First-principles data

formula & symmetry & case & method & remark & result \\
\hline
InCuPd$_{2}$ & P$\bar{6}$m2 & - & PBEsol & - & lowest optical phonon frequency at Γ (imaginary shown as negative) 85.87 1/cm \\
LiGaSeS & Cc & - & HSE06 & - & heat of formation -1.10 eV/atom \\
Hf6Zr3Mo4Ni & P63/mmc & - & PBE & - & cell volume per atom 19.9 Å³ per atom \\
HfSiC$_{2}$ & P$\bar{4}$m2 & +1% biaxial strain in the (001) plane & PBE & - & cell volume per atom 13.4 Å³ per atom \\
rhombohedral perovskite AlLaO$_{3}$ & - & - & PBEsol & doubtful & harmonic mean of the directional hole effective masses 1.612 m_e \\
tetragonal SmOF & - & - & r2SCAN & - & cell volume per atom 14.4 Å³ per atom \\
SnAlTa$_{6}$ & Pm$\bar{3}$ & - & PBE & - & cell volume per atom 18.3 Å³ per atom \\
ZnBaOS & Cmcm & - & HSE06 & - & calculated E$_{g}$^dir 3.69 eV \\